DFT results

When spinel LiTi2O4 [Fd-3m] (element: H) is calculated with the filling of voids (a learned potential's choice of filling), the H atoms taken up per formula unit is 6.
We ran DFT-r2SCAN on Na5CaH7 [Cmcm] and found that its electron mass (along b) is 0.36 m_e, its electron mass (along a) is 0.93 m_e and its electron mass (along c) is 4.5 m_e.
We ran r2SCAN+rVV10 on amorphous Zr53Hf47 oxide (remark: a learned potential made the glass; this method failed its lab check; its conductivities tend to be low) and found that its Allen-Feldman thermal conductivity (600 K) is 1.09 W/(m K).
When BeTe (beryllium telluride) [P63mc] is calculated with DFT-r2SCAN, the density is 5.01 g/cm³, the energy above competing phases is -463 meV/atom and the cohesive energy is 3.50 eV/atom. Experimentally, BeTe (F-43m) has a density of 5.09 g/cm³ and a cohesive energy of 661 kJ/mol (heats of formation).